Simulation summary

DFT-r2SCAN predicts that the AuSn intermetallic has a volume change on forming from the elements of 2.07 %, a heat of formation of -37.20 kJ/mol, an energy above competing phases of -12.40 kJ/mol, a Young's modulus of 65.200 GPa, a bulk modulus of 85.2 GPa and a shear modulus of 23.8 GPa.

DFT-r2SCAN gives Ag9In4 with Zn on 7 of 36 Ag sites and Bi on 2 of 16 In sites (remark: it fails the test of stability) a volume change on forming from the elements of -5.36 %, a heat of formation of -0.0082 eV/atom and an energy above competing phases of 0.0407 eV/atom.

DFT-r2SCAN gives Cu6Sn5 with antimony occupying 4 out of 10 tin sites a volume change on forming from the elements of -7.89 %, a heat of formation of -0.00253 eV/atom and an energy above competing phases of 0.026 eV/atom.

DFT-r2SCAN predicts that Cu2Sb with Pb on 2 of 8 Sb sites has a volume change on forming from the elements of -9.67 %, a heat of formation of 0.0617 eV/atom and an energy above competing phases of 0.062 eV/atom.

DFT-r2SCAN gives Cu5Sn4 with Pt on 3 of 15 Cu sites a volume change on forming from the elements of -6.58 %, a heat of formation of -0.182 eV/atom and an energy above competing phases of 0.016 eV/atom.

DFT-r2SCAN gives AuSn with palladium occupying 4 out of 10 gold sites a volume change on forming from the elements of -1.89 %, a heat of formation of -0.352 eV/atom and an energy above competing phases of -0.0073 eV/atom.

DFT-r2SCAN gives Co2Al5 with Fe on 2 of 8 Co sites and Ga on 10 of 20 Al sites a volume change on forming from the elements of -12.8 %, a heat of formation of -0.256 eV/atom and an energy above competing phases of 0.040 eV/atom.

DFT-r2SCAN gives the PdSn intermetallic a volume change on forming from the elements of -8.48 %, a heat of formation of -111.0 kJ/mol and an energy above competing phases of -14.6 kJ/mol.

DFT-r2SCAN gives AuAl2:Pt,Pb (1 Pt_Au per 7 Au sites, 3 Pb_Al per 14 Al sites) (remark: it fails the test of stability) a volume change on forming from the elements of 7.89 %, a heat of formation of -0.353 eV/atom and an energy above competing phases of 0.11 eV/atom.

DFT-r2SCAN gives NiIn:Pd,Pb (2 Pd_Ni per 12 Ni sites, 2 Pb_In per 12 In sites) a volume change on forming from the elements of -7.07 %, a heat of formation of -0.2269 eV/atom and an energy above competing phases of 0.0198 eV/atom.

DFT-r2SCAN gives AuPb2 with indium occupying 5 out of 16 lead sites (remark: it fails the test of stability) a volume change on forming from the elements of -2.01 %, a heat of formation of -0.0996 eV/atom and an energy above competing phases of 0.054 eV/atom.

DFT-r2SCAN gives AgIn:Ni,Bi (5 Ni_Ag per 10 Ag sites, 1 Bi_In per 10 In sites) (remark: it fails the test of stability) a volume change on forming from the elements of -8.89 %, a heat of formation of -0.0216 eV/atom and an energy above competing phases of 0.13 eV/atom.

DFT-r2SCAN predicts that Pd5Al3:Au,Sn (10 Au_Pd per 20 Pd sites, 4 Sn_Al per 12 Al sites) (remark: it fails the test of stability) has a volume change on forming from the elements of -4.50 %, a heat of formation of -0.494 eV/atom and an energy above competing phases of 0.068 eV/atom.

DFT-r2SCAN predicts that Au10In3:Ag,Pb (4 Ag_Au per 20 Au sites, 2 Pb_In per 6 In sites) has a volume change on forming from the elements of -4.76 %, a heat of formation of -0.0967 eV/atom and an energy above competing phases of 0.0052 eV/atom.

DFT-r2SCAN predicts that Cu3Sn:Pt,Sb (6 Pt_Cu per 30 Cu sites, 2 Sb_Sn per 10 Sn sites) (remark: it fails the test of stability) has a volume change on forming from the elements of -9.77 %, a heat of formation of -0.117 eV/atom and an energy above competing phases of 0.11 eV/atom.

DFT-r2SCAN gives the PdIn intermetallic a volume change on forming from the elements of -15.4 %, a heat of formation of -110.6 kJ/mol and an energy above competing phases of 0.132 kJ/mol.

DFT-r2SCAN gives Ni3In:Cu,Zn (4 Cu_Ni per 18 Ni sites, 2 Zn_In per 6 In sites) a volume change on forming from the elements of -9.90 %, a heat of formation of -0.0572 eV/atom and an energy above competing phases of 0.059 eV/atom.

DFT-r2SCAN gives AuAl:Fe,Ga (1 Fe_Au per 12 Au sites, 1 Ga_Al per 12 Al sites) a volume change on forming from the elements of 2.03 %, a heat of formation of -0.349 eV/atom and an energy above competing phases of 0.036 eV/atom.

DFT-r2SCAN predicts that CoSn3 with Zn on 10 of 24 Sn sites (remark: it fails the test of stability) has a volume change on forming from the elements of -0.61 %, a heat of formation of 0.0050 eV/atom and an energy above competing phases of 0.0354 eV/atom.

DFT-r2SCAN gives Pt3Pb a volume change on forming from the elements of -11.0 %, a heat of formation of -45.6 kJ/mol, an energy above competing phases of 13.2 kJ/mol, a Young's modulus of 134 GPa, a bulk modulus of 192 GPa and a shear modulus of 49 GPa.

DFT-r2SCAN predicts that Au4Al with Pt on 2 of 16 Au sites and Pb on 1 of 4 Al sites (remark: it fails the test of stability) has a volume change on forming from the elements of 0.398 %, a heat of formation of -0.191 eV/atom and an energy above competing phases of 0.093 eV/atom.

DFT-r2SCAN predicts that Ni3In7 with bismuth occupying 1 out of 14 indium sites has a volume change on forming from the elements of -10.82 %, a heat of formation of -0.1540 eV/atom and an energy above competing phases of 0.0255 eV/atom.

DFT-r2SCAN predicts that the Pd5Pb3 intermetallic has a volume change on forming from the elements of -9.77 %, a heat of formation of -232.8 kJ/mol, an energy above competing phases of -4.56 kJ/mol, a Young's modulus of 82.4 GPa, a bulk modulus of 112 GPa and a shear modulus of 30 GPa.

DFT-r2SCAN predicts that Pd2In:Au,Zn (8 Au_Pd per 16 Pd sites, 4 Zn_In per 8 In sites) has a volume change on forming from the elements of -6.68 %, a heat of formation of -0.397 eV/atom and an energy above competing phases of -0.00061 eV/atom.